compound; symmetry; functional; remark; result
Hf3GeO8; Pmm2; PBE; -; "unit cell volume 134.0 Å³; number of atoms in the cell 12; volume per atom 11.16 Å³"
SeO2; Pmc21; rev-vdW-DF2; doubtful: it relaxed to a cell whose proportions differ from the given one's by over 8%; "unit cell volume (12 atoms) 170.8 Å³; volume per atom 14.23 Å³"
tetragonal yttrium iron boride (YFe2B2); I4/mmm, No. 139; PBE; -; volume of the conventional unit cell (10 atoms) 122.8 Å³
rhombohedral strontium tin sulfide (Sr3SnS4); R3m, No. 160; r2SCAN; -; "unit cell volume (hexagonal axes) 659.5 Å³; number of atoms in the cell 24"
tetragonal Li2GaBS4; I-4, No. 82; optB86b-vdW; -; "unit cell volume 277.8 Å³; number of atoms in the cell 16"
monoclinic Bi4N3F3; C2/m, No. 12; PBEsol; -; "unit cell volume 333.4 Å³; number of atoms in the cell 20"
triclinic ZnGaAlSeS2Te; P1, No. 1; PBEsol; -; cell volume (Z = 1) 165.3 Å³
beta-platinum dioxide; -; r2SCAN+D3(BJ); -; "unit cell volume 63.80 Å³; number of formula units Z 2; volume per atom 10.63 Å³"
tetragonal Y3Zn2In intermetallic; P4/mmm, No. 123; HSE06; -; unit-cell volume (6 atoms) 145.1 Å³
tetragonal potassium platinum boride (KPt2B2); I4/mmm, No. 139; r2SCAN; -; "unit cell volume (10 atoms) 187.3 Å³; volume per atom 18.73 Å³"
monoclinic manganese nickel fluoride (Mn3NiF8); P2/m, No. 10; SevenNet-l3i5 (machine-learned potential); -; unit cell volume (Z = 1) 158.4 Å³
RuCoNi2Si8; P2/m; PET-OMat-S (machine-learned potential); -; "unit cell volume 164.3 Å³; number of atoms in the cell 12"